formula  symmetry  method  unit cell volume [Å³]  number of atoms in the cell
EuNi2Ga3  Cmcm  DFT-r2SCAN  394.6  24